Simulation summary

We ran r2SCAN on Y6C3Te2 (C2/m) and found that its enthalpy of formation is -0.9 eV per atom.
We ran HSE06 on CrFe₂SnC (C2/m) and found that its calculated band gap is 0.0 eV.
We ran r2SCAN on Sr₆NbO₈ (Fm3̄m) and found that its Nb quadrupolar coupling magnitude is 34.4 MHz and its frequency of the uppermost Nb NQR line is 5.73 MHz.
We ran r2SCAN on the (111) surface of SnSiF6 (Fm-3m) (ending in half a plane of Sn over 3 F) and found that its onset of empty surface states below the bulk CB edge is 0.26 eV and its isotropic surface stress f (tensile positive) is 0.8 N/m.